Calculated properties

- orthorhombic In$_9$Pt$_4$Ca$_{11}$ (Cmmm): r²SCAN volume of the conventional unit cell 1232 Å³, number of atoms in the cell 48
- monoclinic CdNa$_2$Se$_2$ (Cc): r²SCAN unit cell volume (20 atoms) 523.0 Å³
- CdInGaS4 (Ama2): GGA-PBEsol unit cell volume 673.0 Å³, number of atoms in the cell 28, volume per atom 24.04 Å³
- tetragonal GeS$_2$ (I$\bar{4}$2d): GGA-PBEsol conventional cell volume 281.8 Å³, number of formula units Z 4
- tetragonal Ru$_2$ZrHfSb$_2$ (P$\bar{4}$m2): PET-OMAD-S (machine-learned potential) unit-cell volume (6 atoms) 122.2 Å³
- KDy2NiO5 (Pnma): r²SCAN unit-cell volume (Z = 4) 470.5 Å³
- SrCuZnGa2 (I-4m2): vdW-DF-cx unit cell volume 192.3 Å³, number of formula units Z 2
- rhombohedral BiIn$_2$Cu (R3m): GGA-PBEsol conventional cell volume (hexagonal axes) 288.3 Å³, number of formula units Z 3, volume per atom 24.03 Å³
- cubic BiAg$_3$Se$_4$ (P$\bar{4}$3m): GGA-PBEsol cell volume V (Z = 1) 218.7 Å³
- CrB-type MnB: r²SCAN conventional cell volume (8 atoms) 66.72 Å³, volume per atom 8.340 Å³
- tetragonal Al$_3$GaSc$_{12}$ (P4/mmm): r²SCAN volume of the conventional unit cell 347.4 Å³, number of formula units Z 1, volume per atom 21.71 Å³
- beta-Ta (P42/mnm): GGA-PBE unit cell volume (30 atoms) 559.9 Å³
- monoclinic AlMo$_5$ (P2/m): SCAN+rVV10 unit-cell volume (6 atoms) 91.79 Å³, volume per atom 15.30 Å³
- trigonal PbHgBa (P3m1): r²SCAN conventional cell volume (9 atoms) 320.5 Å³, volume per atom 35.61 Å³
- anti-Ruddlesden-Popper Ca4Sb2O (I4/mmm): r²SCAN cell volume 359.9 Å³, number of atoms in the cell 14, volume per atom 25.71 Å³
- Zn (Cmcm): PET-MAD-S 1.6 (machine-learned potential) (remark: doubtful: it relaxed to a cell whose proportions differ from the given one's by over 8%) unit-cell volume 60.42 Å³, number of atoms in the cell 4, volume per atom 15.10 Å³